Calculated properties

Ca4MnTiO8 in P-1 was studied in a learned potential, quasi-harmonic to first order, on a structure that the potential relaxed and DFT didn't, where its MLIP-predicted CLTE at T = 300 K, averaged over the three axes equals 11.4 ppm/°C, its linear thermal expansivity α averaged over 300–1000 K with a machine-learned force field equals 13.0 ppm/°C, its mean Grüneisen constant at 300 K using a machine-learned force field equals 1.90 and its thermal pressure coefficient at 300 K from a machine-learning potential equals 5.20 MPa/K. Within a learned potential, quasi-harmonic to first order, on a structure that the potential relaxed and DFT didn't, B19 WIr in Pmma is found to have a MLIP-predicted CLTE at T = 300 K, averaged over the three axes of 5.6 ppm/°C, a linear thermal expansivity α averaged over 300–1000 K with a machine-learned force field of 5.8 ppm/°C, a mean Grüneisen constant at 300 K using a machine-learned force field of 2.19, a thermal pressure coefficient at 300 K from a machine-learning potential of 5.88 MPa/K, a MLIP-predicted coefficient of thermal expansion α_a at 300 K of 7.1 ppm/°C and a MLIP-predicted axial thermal expansion coefficient α_b at 300 K of 4.0 ppm/°C.